[PBE] Mn4Ir7Ge6 [Im-3m, cubic]: total magnetic moment per formula unit = 0.00 μB
[r2SCAN+rVV10] Fe2Al [P-3m1, trigonal]: magnetic moment per formula unit = 4.72 μB
[r2SCAN] Zr2CoCuGe2 [I-42d]: magnetic moment per formula unit = 0.00 μB
[PBEsol] VRuIr2O8 [Immm, orthorhombic]: total moment μ_tot = 0.48 μB per formula unit
[TASK] CaCo2O6 [P-31m]: magnetic moment per formula unit = 4.00 μB
[r2SCAN] CaAgZn2F8 [I-4m2, tetragonal]: magnetic moment per formula unit = 0.00 μB
[r2SCAN+U] Cs2NaMnO4 [P21/m, monoclinic]: magnetic moment = 2.0 μB/formula unit
[r2SCAN] scheelite SrWO4 [I41/a, tetragonal]: total magnetic moment per formula unit = 0.00 μB
[r2SCAN+rVV10] InNbO4 [P2/c]: total magnetic moment = 0.00 μB per formula unit
[HSE06] Al2TiO5 [Cm, monoclinic]: magnetic moment = 0.00 μB/formula unit
[PBEsol] MgMnH6 [P312, trigonal] (remark: not the ground state): net magnetic moment = 3.00 μB/formula unit
[r2SCAN+rVV10] GaAl7O12 [R-3, rhombohedral]: total spin moment = 0.00 μB/formula unit
[HSE06] In2V2O7 [C2/m]: total moment μ_tot = 2.00 μB per formula unit
[r2SCAN] CaMg2N2 [P-3m1, trigonal]: net magnetic moment = 0.00 μB per formula unit
[r2SCAN] Mg2Pd8Sb [C2/m]: net magnetic moment = 0.00 μB/formula unit
[r2SCAN] Mn5Fe2H13 [R3, rhombohedral]: net moment per formula unit = 0.00 μB